## Co2C (cobalt carbide) (space group Pnnm, orthorhombic)
PBEsol results
cell volume V (6 atoms): 52.74 Å³

## intermetallic V4NiPd2 (space group Cmmm, orthorhombic)
r²SCAN results
cell volume V (Z = 2): 189.2 Å³
volume per atom: 13.51 Å³

## PbInI3 (lead indium iodide) (space group R-3, rhombohedral)
HSE06+D3 results
cell volume V (hexagonal axes, Z = 6): 1288 Å³

## intermetallic Ni2AuSn (space group I4/mmm, tetragonal)
r²SCAN results
cell volume V (16 atoms): 231.1 Å³

## PrSi2 (praseodymium silicide) (space group I41/amd, tetragonal)
r²SCAN results
cell volume V: 253.7 Å³
number of atoms in the cell: 12
volume per atom: 21.14 Å³

## Al2PSb (space group P-4m2)
PBE+D3(BJ) results
cell volume V (4 atoms): 97.26 Å³

## NaNpBr4 (sodium neptunium bromide) (space group Imma, orthorhombic)
r²SCAN+rVV10 results
cell volume V (Z = 4): 825.1 Å³
volume per atom: 34.38 Å³

## K2BrI (space group P4/mmm)
PBEsol results
cell volume V: 158.1 Å³
number of formula units Z: 1

## WMoGe (space group P3m1)
LDA results
cell volume V (3 atoms): 45.24 Å³

## Ga3AlN4 (gallium aluminum nitride) (space group P3m1, trigonal)
revPBE results
cell volume V: 95.71 Å³
number of formula units Z: 1
volume per atom: 11.96 Å³

## Hf2Ir2BiSb (hafnium iridium bismuth antimonide) (space group P-4m2, tetragonal)
r²SCAN+rVV10 results
cell volume V: 127.4 Å³
number of formula units Z: 1

## wakefieldite (YVO4)
revTPSS results
cell volume V: 322.8 Å³
number of atoms in the cell: 24